Computed values

When C14H18N12NiO8 (P-1, no. 2) is calculated with r2SCAN+rVV10, the cell volume (Z = 1) is 503.5 Å³.
When CHf2NNb2 (Cmmm, no. 65) is calculated with r²SCAN, the cell volume (Z = 2) is 178.0 Å³ and the volume per atom is 14.83 Å³.
We ran r2SCAN+rVV10+SOC on Sr4Te3 (R-3m, no. 166) and found that its cell volume (hexagonal axes, Z = 3) is 855.5 Å³ and its volume per atom is 40.74 Å³.
When CrInO3 (R3c, no. 161) is calculated with GGA-PBEsol, the cell volume (hexagonal axes) is 324.6 Å³ and the number of formula units Z is 6.
We ran HISS+SOC on Ba2SrZn2 (P-3m1, no. 164) and found that its cell volume (5 atoms) is 201.2 Å³.
We ran r²SCAN on Mn2Ni9Sb (P4/mmm, no. 123) and found that its cell volume is 140.0 Å³ and its number of atoms in the cell is 12.
We ran SevenNet-0 (machine-learned potential) on ordered Zr0.5Hf0.5N (Pmma, no. 51) and found that its cell volume (8 atoms) is 95.91 Å³.
We ran LDA on B4C2Nd (P4/mmm, no. 123) and found that its cell volume is 62.03 Å³, its number of atoms in the cell is 7 and its volume per atom is 8.862 Å³.